Computed values

Sc3C2Sb in P63/mmc; r2SCAN; nearest neighbours (Sc–C) 2.22 Å; nearest neighbours (Sc–Sb) 3.22 Å